First-principles data

r2SCAN+rVV10 gives K3USb2Se6 in C2/m a theoretical energy gap of 0.30 eV.
r2SCAN+D3(BJ) predicts that a two-dimensional structure of HfZr4Se10 in C2/m (layer count 1) has a cleavage energy E_cl of 0.35 J m-2.
MACE-MPA-0 (machine-learned potential) predicts that copper germanium telluride (Cu2GeTe3) in Cc has a V/N of 27.7 A^3/atom.
r2SCAN with HSE06 band edges predicts that interstitial O in Ca3Ti2O7 in Cmc21 has a number of unpaired spins in charge state +2 of 0.00, a number of unpaired spins in charge state +1 of 1, a number of unpaired spins in charge state 0 of 0.00 and a number of unpaired spins in charge state -2 of 0.00.